Cd₂SnGeN₄ [I4̄] by r2SCAN => volume of the unit cell 228.7 Å³, number of formula units Z 2
hafnium zirconium gallium nitride (Hf₅ZrGa₃N₃) [Cm] by PET-OMAD-S (machine-learned potential) => unit cell volume (24 atoms) 367.3 Å³